When an aluminum atom occupying a germanium lattice site in K3Ge(OH)S3·H2O (space group P-1, No. 2) (in equilibrium with the phases into which the crystal would decompose) is calculated with r2SCAN with HSE06 band edges (remark: further charges may be stable), the midgap formation energy is 2.23 eV.

We ran r2SCAN+rVV10 with HSE06 band edges on a selenium atom occupying a chlorine lattice site in C11H16Cl3N5Pd (space group P-1, No. 2) (site 2i at 0.05 0.89 0.79, in equilibrium with the phases into which the crystal would decompose) and found that its midgap formation energy is 0.66 eV.

We ran r2SCAN with HSE06 band edges on a nitrogen vacancy defect in CaMg2N2 (space group P-3m1, No. 164) (in the growth that favours it most) and found that its midgap formation energy is 0.89 eV.

We ran r2SCAN with HSE06 band edges on an antimony vacancy defect in Bi2CuSbO6 (space group P2_1/c, No. 14) (in the growth that favours it most) (remark: further charges may be stable) and found that its midgap formation energy is 0.09 eV.

We ran r2SCAN+rVV10 with HSE06 band edges on antisite tungsten on the molybdenum sublattice in W2MoSe2S4 (space group P-6m2, No. 187) (in the growth that favours it most) and found that its midgap formation energy is 0.02 eV.

We ran r2SCAN+rVV10 with HSE06 band edges on a samarium atom occupying a lead lattice site in Pb2Ti3O8 (space group C2/m, No. 12) (in the growth that favours it most) (remark: further charges may be stable) and found that its midgap formation energy is -0.12 eV.

When Sb on Se's site in RuAsSe (space group P21) (site 2a at 0.35 0.88 0.88, in the growth that favours it most) is calculated with r2SCAN with HSE06 band edges (remark: further charges may be stable), the midgap formation energy is 0.50 eV.

When a nickel atom occupying a cadmium lattice site in CdBeSe2 (space group Pna2_1, No. 33) (in the growth that favours it most) is calculated with r2SCAN with HSE06 band edges (remark: further charges may be stable), the midgap formation energy is 0.61 eV.